DFT results

r²SCAN predicts that Fe₂Pd₈Au [C2/m] has a partial DOS of Fe 3d states at EF per eV and Fe atom of 0.79, a partial DOS of Pd 4d states at EF per eV and Pd atom of 0.46 and a partial DOS of Au 5d states at EF per eV and Au atom of 0.20.
RPBE gives the (011̄2) ZnPbBiAs surface [R3m] (remark: perhaps lowered by a distortion) a specific surface energy of 0.10 J m⁻².
r²SCAN predicts that Ti₄SiC₃ [R3̄m] has a formation energy of -0.93 eV/atom.
r2SCAN+rVV10 predicts that Cs3K2AuBi2 [R-3m] has an electron effective mass for density of states calculations of 0.19 m0, an effective density of states for electrons at T = 300 K of 2.1e+18 cm⁻³, an energy separation between the two lowest conduction bands of 0.85 eV, an effective mass (holes) of 1.3 m0, a valence band DOS mass of 3.2 m0 and an effective valence band density of states (300 K) of 1.4e+20 cm⁻³.
r2SCAN+rVV10 gives Fm3̄m LaSe(100) deposited on Pm3̄m TlCl(100) (remark: this method failed a lab check: work of separation) a work of interfacial separation of 0.68 J m⁻².
r2SCAN+rVV10 gives Ge–Se–S glass (48 at.% Ge, 32 at.% Se and 20 at.% S) (remark: a learned potential made the glass) a high-frequency dielectric constant ε∞ of 10.6 and an ε_static of 20.1.
r²SCAN predicts that Ba₂Pd₄InSn [P3̄m1] has an absorption cross section per unit volume of a small sphere in water from 400 to 700 nm of 31 μm²/μm³ and an absorption cross section per unit volume of a small sphere in water from 700 to 1350 nm of 6.9 μm²/μm³.
r2SCAN+U predicts that BaV₃O₈ [P2₁/m] has a one-dimensional rms displacement of Ba atoms at 0 K of 0.043 Å, a one-dimensional rms displacement of V atoms at 0 K of 0.039 Å and a one-dimensional rms displacement of O atoms at 0 K of 0.066 Å.
r²SCAN gives K2CuF4 [Cmce] a formation energy of -2.56 eV/atom.
r2SCAN with HSE06's shift predicts that Si₀.₂₆₂B₀.₄₄N₀.₂₉₈:H glass (16 at.% H, density 2.419 g/cm³) (remark: a learned potential made the glass; this method failed a lab check: refractive index) has a refractive index n at λ = 633 nm of 2.718.
r2SCAN+rVV10 predicts that Sc₃RhAl₃Si₂ [P6̄2m] has a near-Fermi-level density of states (DOS, window half-width ≈ 0.2 eV) of 0.322 states/eV per atom.
r2SCAN+D3(BJ) gives SnPtS2Se2 [C2/m] a shortest S–neighbor distance in the first coordination shell of 2.413 Å and a maximum first-shell bond length around sulfur of 2.566 Å.
r²SCAN gives BaNdGaO4 [P212121] (at 300 K) a lattice thermal conductivity of 2.7 W m-1 K-1, an isotope-pure lattice thermal conductivity (LTC) of 2.7 W m-1 K-1, a lattice contribution to the thermal conductivity with 100 nm grains of 2.0 W m-1 K-1, a thermal diffusivity due to phonons of 1.2 mm²/s, a ρc_v of 2.32 MJ/(m³ K) and a specific-heat-weighted anharmonic phonon linewidth in percent of frequency of 2.7.
r2SCAN+rVV10 with HSE06 band edges gives Pm-3m PrCd(111) on C2/c Nb2O5(100) (remark: this method failed a lab check: a barrier's change between two metals on one substrate; 4f levels left out) an n-SBH of 0.23 eV and a p-SBH of 3.88 eV.
r2SCAN+rVV10 predicts that AuSbTe₄ [C2/m] has a V/N of 30.7 Å3/atom.
r²SCAN predicts that PrTaO₄ (praseodymium orthotantalate) [P2₁/c] (absolute temperature 300 K) has a lattice thermal conductivity of 2.9 W m-1 K-1, an isotope-pure lattice thermal conductivity (LTC) of 2.9 W m-1 K-1, a lattice contribution to the thermal conductivity with 100 nm grains of 2.4 W m-1 K-1, a thermal diffusivity due to phonons of 1.2 mm²/s, a ρc_v of 2.40 MJ/(m³ K) and a specific-heat-weighted anharmonic phonon linewidth in percent of frequency of 2.9.